Calculated properties

| Formula | Symmetry | System | Method | Result |
|---|---|---|---|---|
| Ti-Pd-In compound TiPd12In3 | P4/mmm | - | r2SCAN meta-GGA | reflectance (450 nm) 59 %; reflectance (550 nm) 67 %; reflectance (633 nm) 69 %; reflectance (650 nm) 69 % |
| neptunium selenide (Np2Se5) | P42/nmc | - | r2SCAN meta-GGA | wavelength (dip in reflectance) 520 nm; reflectance (dip in reflectance) 24 % |
| gallium aluminum arsenide (GaAl2As3) | Cc | temperature: 300 K | r2SCAN meta-GGA | lattice thermal conductivity within one 100 nm grain (a) 12 W/(m K); lattice thermal conductivity within one 100 nm grain (b) 11 W/(m K); lattice thermal conductivity within one 100 nm grain (c) 12 W/(m K) |
| NaAgRhF6 | P42nm | - | r2SCAN meta-GGA | plasma frequency 0.49 eV; rms Fermi velocity 0.66 ×10⁵ m/s; resistivity times mean free path 168 ×10⁻¹⁶ Ω m²; lowest plasma frequency 0.46 eV; highest plasma frequency 0.50 eV; resistivity times mean free path along best axis 142 ×10⁻¹⁶ Ω m² |